With r²SCAN + spin-orbit coupling, we obtain for n-type conduction in CoGeS (P2_1/c, monoclinic) (remark: The undoped crystal's own electrons and holes change the coefficient by 10 μV/K or more up to 10¹⁹ per cm³ at 300 K, up to 10²⁰ at 600 K and up to 10²¹ at 900 K, and the second set's often at heavier doping and lower temperature too. Those values, of which some even have their sign reversed, hang on the gap, and on giving electrons and holes the same relaxation time. r2SCAN usually makes a gap too narrow. HSE06 gives these bands a gap of 0.39 eV) a Seebeck coefficient at 900 K (doping 1e+18 per cm³) of 99 μV/K, a Seebeck coefficient at 900 K (doping 1e+19 per cm³) of 93 μV/K, a Seebeck coefficient at 900 K (doping 1e+20 per cm³) of 23 μV/K and a Seebeck coefficient at 900 K (doping 1e+21 per cm³) of -192 μV/K.